First-principles data

PBEsol run on monoclinic CdSeSnTe (space group Pm, #6), in the unit cell of SnGeSeTe (remark: without LO-TO splitting) finished: highest-frequency Γ mode without LO–TO splitting = 124 1/cm
r²SCAN run on orthorhombic GeSi7Ti4 (space group I212121, #24) finished: α_V/3 at 100 K = 4.0 ppm/°C, α_V/3 at 200 K = 8.3 ppm/°C, α_V/3 at 300 K = 9.8 ppm/°C, α_V/3 at 400 K = 10.5 ppm/°C, α_V/3 at 500 K = 10.8 ppm/°C, α_V/3 at 700 K = 11.1 ppm/°C